Calculations on Ba<sub>2</sub>Cu<sub>2</sub>ZrSe<sub>5</sub> [C2/m] with r2SCAN+rVV10 (remark: without LO-TO splitting) yield a highest-frequency Γ mode without LO–TO splitting of 219 cm⁻¹.